Calculated properties

Q: What does PBEsol+DMFT give for RuTa$_{3}$ [P4/mmm]?
A: The electronic heat capacity coefficient γ is 3.872 mJ/(mol K²).

Q: What does r²SCAN+rVV10 give for HgCu$_{2}$GeTe$_{2}$Se$_{2}$ [C2]?
A: The vibrational entropy (50 K) is 62.4 J/(mol K), the vibrational entropy (100 K) is 143.2 J/(mol K), the vibrational entropy (200 K) is 260.0 J/(mol K), the vibrational entropy (298 K) is 335.2 J/(mol K), the vibrational entropy (600 K) is 471.2 J/(mol K) and the vibrational entropy (1000 K) is 572.8 J/(mol K).

Q: What does r2SCAN give for IrNi$_{12}$Ge$_{3}$ [P4/mmm]?
A: The energy above hull is 35 meV/atom, the cohesive energy is 4.81 eV/atom, the states at Fermi level is 0.81 per eV per atom, the unenhanced Sommerfeld coefficient is 30.7 mJ/(mol K²), the density is 10.33 g/cm³ and the formation energy with spin-orbit coupling is -0.154 eV/atom.

Task: estimate the PBEsol+DMFT result for CuAl2-type NiZr$_{2}$.
Answer: electronic heat capacity coefficient γ 7.809 mJ/(mol K²)
Experimentally, NiZr2 (I4/mcm) has a Sommerfeld coefficient of 14.55 mJ/(mol K²) (CuAl2 type).

Q: What does r2SCAN give for Al$_{6}$Ag$_{6}$Sr [Immm]?
A: The energy above hull is 17 meV/atom, the cohesive energy is 3.27 eV/atom, the states at Fermi level is 0.24 per eV per atom, the unenhanced Sommerfeld coefficient is 7.4 mJ/(mol K²) and the density is 6.37 g/cm³.

Task: estimate the r2SCAN result for ordered Hf$_{0.5}$Zr$_{0.5}$Ni$_{2}$ [F$\bar{4}$3m].
Answer: energy above hull 65 meV/atom, cohesive energy 5.53 eV/atom, states at Fermi level 0.77 per eV per atom, unenhanced Sommerfeld coefficient 5.49 mJ/(mol K²), density 10.25 g/cm³ and formation energy with spin-orbit coupling -0.424 eV/atom

Task: estimate the r2SCAN result for Rh$_{4}$RuCr$_{3}$ [I4/mmm].
Answer: cohesive energy 4.94 eV/atom, states at Fermi level 0.75 per eV per atom, unenhanced Sommerfeld coefficient 14.16 mJ/(mol K²) and density 10.21 g/cm³

Task: estimate the r2SCAN result for WTa$_{4}$S$_{8}$ [P6$_{3}$/mmc].
Answer: energy above hull 27 meV/atom, cohesive energy 6.01 eV/atom, states at Fermi level 0.07 per eV per atom, unenhanced Sommerfeld coefficient 1.9 mJ/(mol K²), density 8.23 g/cm³ and formation energy with spin-orbit coupling -1.122 eV/atom

Q: What does r2SCAN give for Ag$_{3}$Ge [Pm$\bar{3}$m]?
A: The lowest optical phonon at the zone centre (negative if imaginary) is 80.63 cm⁻¹, the mean linear thermal expansion coefficient at 300 K is 23.92 10⁻⁶/K, the mean Grüneisen parameter at 300 K is 2.960, the heat capacity at constant pressure at 300 K is 105.00 J/(mol K) and the entropy at 298.15 K is 186.36 J/(mol K).

Task: estimate the PBEsol+DMFT result for GaFeMnV [P4$_{2}$22].
Answer: electronic heat capacity coefficient γ 19.576 mJ/(mol K²)

Task: estimate the PBEsol+DMFT result for Al$_{2}$Co [Cmcm].
Answer: electronic heat capacity coefficient γ 4.356 mJ/(mol K²)

Q: What does PBEsol+DMFT give for NbReVS$_{6}$ [Cm]?
A: The electronic heat capacity coefficient γ is 15.696 mJ/(mol K²).